DFT results

Within r2SCAN meta-GGA, SrIrAgGe [P4/nmm] is found to have a field gradient Vzz (Ge) of -1.39 ×10²¹ V/m², a field gradient's asymmetry (Ge) of 0.00, a quadrupole coupling size (Ge) of 6.60 MHz and a highest NQR line (Ge) of 1.10 MHz.
MgPt5 [Cmmm] (uniaxial strain ∥ [100]: +0.75%) was studied in r2SCAN meta-GGA, where its lattice constant a equals 3.969 Å, its lattice constant b equals 11.87 Å, its lattice constant c equals 3.880 Å, its density equals 18.16 g/cm³, its mean distance to the nearest neighbour equals 2.746 Å and its shortest distance from Pt to its first shell of neighbours equals 2.726 Å.